Computed values

compound	space group	functional	result
inverse perovskite AlSc₃C	-	optB88-vdW	unit cell volume (5 atoms) 90.90 Å³
AlBiSc₂O₆	R3, rhombohedral	RPBE	unit cell volume (hexagonal axes) 365.7 Å³; number of formula units Z 3
ZnRh₂Ta	P4/mmm, tetragonal	HSE06	conventional cell volume 58.59 Å³; number of formula units Z 1
InCdAsTe	R3m, rhombohedral	SCAN+rVV10	unit cell volume (hexagonal axes, 12 atoms) 372.7 Å³
NbCoLaCaO₆	Pc, monoclinic	r2SCAN	unit-cell volume (Z = 2) 246.6 Å³
Ti₄AlN₃ MAX phase	-	LAK	volume of the unit cell 183.5 Å³; number of formula units Z 2; volume per atom 11.47 Å³
ZnMg₃RbPAs₂	Pmm2, orthorhombic	HSE06	unit cell volume 197.3 Å³; number of formula units Z 1; volume per atom 24.66 Å³
SrNa₄Se₂I₂	P4/mmm, tetragonal	PBEsol	unit cell volume (Z = 1) 313.7 Å³
NaAs₃	R3̄m, rhombohedral	PBEsol	unit cell volume (hexagonal axes) 396.6 Å³; number of formula units Z 3
NaCu3O2	P2	PBEsol	volume of the conventional unit cell (Z = 2) 169.6 Å³; volume per atom 14.14 Å³
Al₄GaP₅	I4̄m2, tetragonal	GFN1-xTB (tight binding)	unit-cell volume (20 atoms) 432.8 Å³
Zr₂SrBaO₆	P4/mmm, tetragonal	PBEsol+SOC	unit cell volume 143.8 Å³; number of formula units Z 1; volume per atom 14.38 Å³